Calculated properties

Q: What does DFT (r2SCAN) give for PrThCo4 (space group Pmmm, no. 47)?
A: The bulk modulus is 104 GPa.

Task: estimate the revPBE result for antiferroelectric potassium cyanide.
Answer: bulk modulus 12 GPa
In experiments on KCN (NaCl type, Fm-3m), the bulk modulus is 14.3 GPa.

Task: estimate the DFT (r2SCAN) result for SrAgAu (space group P-6m2, no. 187).
Answer: bulk modulus 50 GPa

Task: estimate the r2SCAN+rVV10 result for TbS2 (space group P4/nmm).
Answer: bulk modulus 102 GPa